Calculated properties

Formula & Symmetry & Method & Static refractive index n(0) & ion-clamped dielectric constant & 589 nm refractive index & Birefringence in the long-wavelength limit & Optical birefringence at 589 nm & Reciprocal dispersive power \\
\hline
Na2Pd(SeO3)2 & C2/m, no. 12 & r²SCAN shifted to the HSE06 gap & 1.84 & 3.39 & 1.90 & 0.241 & 0.289 & 19 \\